We ran r2SCAN on the Ge1 Si7 Ti4(011) surface (I212121) (terminated by a half-occupied layer of TiGeSi, with TiSi2 beneath) and found that its outward shift δz of outer Ti atoms with respect to mid-slab is -0.13 angstrom, its outward shift δz of outer Ge atoms with respect to mid-slab is -0.10 angstrom and its outward shift δz of outer Si atoms with respect to mid-slab is 0.03 angstrom.